In2SnSe (No. 122)
functional: Boltzmann equation in r2SCAN+rVV10
remark: without scattering by electrons
ratio of largest to smallest principal lattice thermal conductivity at 300 K from the phonon Boltzmann equation at the r²SCAN level: 1.10
300 K lattice thermal conductivity (LTC) in the lowest-κ direction from r2SCAN Boltzmann transport calculations: 3.70 W m⁻¹ K⁻¹
average lattice thermal conductivity at 300 K (r2SCAN+rVV10): 3.95 W m⁻¹ K⁻¹